Calculated properties

HfTiNb4 [P-1, #2] / r2SCAN meta-GGA / real part of the dielectric constant at a wavelength of 633 nm -9.4 / dielectric loss factor ε″ at 633 nm wavelength 18
BaAuZn2 [R3m] / r2SCAN meta-GGA / density of states at the Fermi level with spin-orbit coupling 0.48 per eV per atom
amorphous Si2N2O, interstitial H, mean over sites / HSE06 hybrid DFT (remark: this method missed its lab check in oxides; a learned potential made the glass; only 5 of 12 sites gave a value) / vertical transition level (0 → +1) relative to the valence band maximum 0.95 eV / vertical charge transition level below the CBM, charge 0 to +1 3.84 eV / vertical transition level (0 → -1) relative to the valence band maximum 4.39 eV / vertical charge transition level below the CBM, charge 0 to -1 0.37 eV
Ba2Mg3Cu2 [C2/m] / r2SCAN meta-GGA / barium 5p occupation number per atom 6.0 / normalized first moment of the occupied Ba 5p projected density of states about E_F -14.10 eV / copper 3d occupation number per atom 9.9 / normalized first moment of the occupied Cu 3d projected density of states about E_F -2.88 eV
rubidium hexafluoroscandate [Fm-3m, #225] / r2SCAN meta-GGA / V_zz(Sc) 0.00 ×10²¹ V/m² / V_zz(F) 0.70 ×10²¹ V/m² / EFG asymmetry parameter η at the F site 0.00
cubic perovskite PTO / HSE06 hybrid DFT / calculated smallest direct band-gap energy E_g,dir 2.74 eV
C49-TiSi2(021) contact to Si(110) with interstitial chlorine at the interface, impurity sheet density 0.6×10¹⁴ cm⁻² / r2SCAN meta-GGA (remark: another sort of site lies lower; the contact is strongly strained; an idealized interface; this method failed its lab check) / ΔE_seg (bulk Si → interface) -3.72 eV / interface segregation energy relative to bulk C49-TiSi2 -5.92 eV
lanthanum disilicide(110) slab [P42/mmc, #131] / r2SCAN meta-GGA / γ_surf 0.80 J m⁻²
cubic CaTe(100) covered by rhombohedral NaYS2(10-14) / r2SCAN+rVV10 / interfacial work of separation 0.37 J m⁻² / shortest interatomic distance across the interface 2.89 Å / interfacial dipole shift -0.06 eV
ZnIn2TeSe3 [P1, #1], nitrogen replacing selenium (N_{Se}), 1a position with (x, y, z) = (0.39, 0.92, 0.26) / DD-RSH-CAM (remark: further charges may be stable) / transition level ε(0/−) measured from the VBM 1.03 eV / transition level ε(0/−) measured down from the CBM 0.95 eV
V6CS2 [C2/m] / r2SCAN meta-GGA / real part of the dielectric constant at a wavelength of 633 nm -1.8 / dielectric loss factor ε″ at 633 nm wavelength 28
Au4Al2Sn3BiSb2 [I-42m], on the lattice of Au4In2Sn3BiSb2 / MACE-MPA-0 (machine-learned potential) (remark: without LO-TO splitting) / highest optical phonon frequency at Γ 170 cm^-1
hexagonal GST-147, rhodium replacing antimony (Rh_{Sb}) (site 1 of 2), 1 in every 12 substituted / HSE06 hybrid DFT / calculated width of the largest electronic gap close to E_F 0.500 eV / calculated electronic gap between occupied and empty levels 0.500 eV; vs experiment: GeSb4Te7 (amorphous): optical gap 0.5 eV (film, optical transmission)
BaSr5Mg4 [P4/mmm, #123] / r2SCAN meta-GGA / local magnetic moment on Ba 0.07 μB
Ni5IrTe12 [C2/m, #12] / r2SCAN+rVV10 / nickel 3d occupation number per atom 8.8 / normalized first moment of the occupied Ni 3d projected density of states about E_F -2.65 eV / iridium 5d occupation number per atom 8.1 / normalized first moment of the occupied Ir 5d projected density of states about E_F -3.02 eV / tellurium 5s occupation number per atom 1.9 / normalized first moment of the occupied Te 5s projected density of states about E_F -11.77 eV
MgHgSe2 [I-42d, #122], -1% [001] uniaxial strain / HSE06 hybrid DFT / lowest zone-centre optic mode frequency (negative when imaginary) 32.78 cm^-1
Cu2CrBr6 [C2/c, #15] / r2SCAN+U+rVV10 / local magnetic moment on Cu -0.25 μB / local magnetic moment on Cr 2.91 μB
Y3Pt5Cu2 [P4/mbm, #127] / r2SCAN meta-GGA / Pt–Cu nearest-neighbor distance 2.53 Å / Y–Cu nearest-neighbor distance 2.78 Å / Y–Pt nearest-neighbor distance 2.92 Å
Au7GaGe2 [Cmmm] / r2SCAN meta-GGA / avg. Bader charge (Au) -0.29 e / avg. Bader charge (Ga) 0.78 e / avg. Bader charge (Ge) 0.62 e
Ag2VO2(AsO4) [P-1] / the Bethe-Salpeter equation (on r2SCAN's bands) / BSE-calculated electron–hole binding energy of the lowest-lying spin-singlet exciton 0.597 eV / energy of the lowest singlet exciton relative to the lowest triplet 236.2 meV / E(first non-dark singlet) − E(S_1) 0.000 meV
CsKNb2O6 [R3m] / MACE-MPA-0 (machine-learned potential) / formation energy from the elements -2.49 eV/atom
Y2Pt3Ge [R-3m, #166] / r2SCAN meta-GGA / unscreened free-carrier plasma energy ħω_p 4.66 eV / minimum unscreened ħω_p over polarizations 3.54 eV / lowest plasmon energy 13.43 eV / plasmonic quality factor −ε_1/ε_2 at 633 nm 0.11 / solar energy absorption of an opaque layer 39 % / daylight transmittance of a 10 nm film 28 %
CaAu4Bi [F-43m] / r2SCAN meta-GGA / density of states at the Fermi energy 0.37 per eV per atom
Ge3Te4 [C2/m] / r2SCAN+rVV10 / colour parameter L* 78 / a* value 0.00 / b* -6 / C* 6
β-disodium disulfide / derived from diffusion Monte Carlo on cohesion (with LDA's fixed nodes) and from the RPA on formation and cohesion (on r2SCAN's orbitals) / RPA underbinding in the cohesive energy 0.11 eV/atom
Mn0.062Sn0.938S [Pnma, #62], randomly substituted solid solution / r2SCAN+rVV10 / ⟨d_NN(Sn–S)⟩ 2.64 Å / ⟨d_NN(Mn–S)⟩ 2.40 Å
Ag2CdSiTe3S [Cm, #8] / r2SCAN and r2SCAN+rVV10 (remark: signs depend on the cell's orientation) / Pockels tensor component r42 -5.27 pm/V / Pockels tensor component r11 5.26 pm/V / Pockels tensor component r23 -4.93 pm/V / Pockels tensor component r13 4.22 pm/V / Pockels tensor component r51 3.63 pm/V / Pockels tensor component r31 2.77 pm/V
Li2HoBiS4 [P2/m] / r2SCAN meta-GGA / average volume per atom 20.9 Å^3/atom
RuAsP [Pmn21], P vacancy, in the growth that favours it most / r2SCAN with HSE06 band edges / formation energy in the -1 charge state with the Fermi level at the valence band maximum 3.76 eV / formation energy in the -2 charge state with the Fermi level at the valence band maximum 4.71 eV / formation energy in the -3 charge state with the Fermi level at the valence band maximum 5.83 eV
NaGeSbO5 [Pna21, #33] / r2SCAN meta-GGA / average QTAIM atomic volume of Na 9.9 Å^3 / average QTAIM atomic volume of Ge 7.7 Å^3 / average QTAIM atomic volume of Sb 8.8 Å^3 / average QTAIM atomic volume of O 16.3 Å^3
La2PtGa [P21/m], neutral Ga vacancy, 32-atom cell / r2SCAN meta-GGA / average outward breathing displacement of the defect's nearest neighbours 0.103 Å / displacement d_max of the most displaced host atom 0.105 Å
NH4Fe3(SO4)2(OH)6 [C2] / r2SCAN+U+rVV10 / effective DOS N_v (T = 300 K) 7.5e+20 per cm³ / ΔE to next VB (same spin) 0.26 eV